Calculated properties

| Formula | Space group | Theory | Result |
|---|---|---|---|
| cubic GeSb4S8 | F-43m, #216 | r2SCAN+rVV10 | unit cell volume (52 atoms) 1353 Å³ |
| monoclinic MgCd2WO6 | P2_1/c, #14 | DFT (r2SCAN) | unit cell volume 227.8 Å³; number of atoms in the cell 20 |
| monoclinic ZrW2NbC4 | C2/m, #12 | PET-OMat-S (machine-learned potential) | volume of the unit cell 180.6 Å³; number of atoms in the cell 16 |
| MgGeAl2In2Se8 | Cm | MACE-MPA-0 (machine-learned potential) | cell volume V 702.5 Å³; number of atoms in the cell 28; volume per atom 25.09 Å³ |
| Ru3Zn | P4/mmm | DFT-PBEsol | unit-cell volume 53.43 Å³; number of formula units Z 1 |
| Sr2PtP3 | Fmmm | DFT (r2SCAN) | unit cell volume (Z = 8) 1074 Å³ |
| Al3GaC2O2 | Fmm2 | SevenNet-l3i5 (machine-learned potential) | unit-cell volume 376.0 Å³; number of atoms in the cell 32 |
| trigonal MgBe2Te2Se | P3m1, #156 | r2SCAN+rVV10 | volume of the conventional unit cell (Z = 1) 142.3 Å³ |
| triclinic V4O2HF7 | P1, #1 | DFT-PBEsol | volume of the conventional unit cell (Z = 1) 159.5 Å³; volume per atom 11.39 Å³ |
| orthorhombic ZrVB4 | Immm, #71 | DFT-PBEsol | unit cell volume 107.6 Å³; number of atoms in the cell 12; volume per atom 8.970 Å³ |
| hexagonal TaNb2CN2 | P-6m2, #187 | DFT-PBE | volume of the unit cell (Z = 1) 66.77 Å³ |
| rhombohedral FeO(OH) | R3m, #160 | r2SCAN+U+rVV10 | unit cell volume (hexagonal axes, 24 atoms) 222.2 Å³ |
| monoclinic ZrTi3Mo4Ge4 | Pm, #6 | PET-OMat-S (machine-learned potential) | volume of the conventional unit cell (12 atoms) 196.9 Å³; volume per atom 16.41 Å³ |
| Ti2W2AlC3 | P3m1 | DFT (r2SCAN) | unit cell volume (Z = 2) 190.8 Å³ |
| trigonal Ge2Sc2Te5 | P-3m1, #164 | r2SCAN+rVV10 | cell volume V 256.5 Å³; number of formula units Z 1 |
| NiRu | P4/mmm | DFT-PBE | unit cell volume (Z = 1) 24.76 Å³ |
| rhombohedral Fe2(SO4)3 | - | DFT (r2SCAN) | unit cell volume (hexagonal axes, 102 atoms) 1320 Å³ |
| monoclinic In3GaN2As2 | Cm, #8 | BEEF-vdW | cell volume V 335.3 Å³; number of atoms in the cell 16 |
| hexagonal EuTl2 | P6_3/mmc, #194 | DFT-PBEsol | unit-cell volume 171.0 Å³; number of formula units Z 2 |
| IrAs | P63/mmc | DFT (r2SCAN) | unit cell volume (Z = 2) 66.31 Å³ |
| C15 YIr2 | Fd-3m | DFT (r2SCAN) | unit cell volume 428.5 Å³; number of formula units Z 8 |
| B3GaAs4 | P3m1 | DFT (r2SCAN) | unit-cell volume (8 atoms) 125.9 Å³ |
| orthorhombic In3PAsSb | C222, #21 | hybrid DFT (HSE06) | cell volume 709.5 Å³; number of formula units Z 4 |
| orthorhombic MgBeH4 | Pnma, #62 | DFT (r2SCAN) | conventional cell volume (Z = 4) 216.2 Å³ |
| HgTiNSb | P3m1 | DFT-PBE | unit cell volume (4 atoms) 97.83 Å³ |
| hexagonal B6N5As | P-6m2, #187 | r2SCAN+D3(BJ) | volume of the unit cell (Z = 1) 127.8 Å³ |
| monoclinic Tb3ScFe8Si4C4 | C2/c, #15 | DFT (r2SCAN) | cell volume V (Z = 4) 1078 Å³ |
| tetragonal YCo4 | I4/mmm, #139 | DFT (r2SCAN) | volume of the conventional unit cell 148.0 Å³; number of formula units Z 2 |
| Ge3SiO8 | P2/m | CHGNet 0.3.0+D3(BJ) (machine-learned potential) | unit-cell volume 109.6 Å³; number of formula units Z 1; volume per atom 9.130 Å³ |
| tetragonal AlIn2GaTe4 | I422, #97 | PET-OMat-S (machine-learned potential) | volume of the unit cell 491.8 Å³; number of formula units Z 2 |
| orthorhombic Ba2Pd2Sn | Immm, #71 | r2SCAN+rVV10 | unit-cell volume (10 atoms) 275.4 Å³ |
| trigonal Rh2TiTe6 | P-31m, #162 | r2SCAN+D4 | unit-cell volume 234.5 Å³; number of formula units Z 1 |